compound & space group & system & functional & adsorption energy of whole H2S in r2SCAN [eV] \\
\hline
Pd2SbAs2P & Pca21 & (010) surface & r²SCAN & -0.15 \\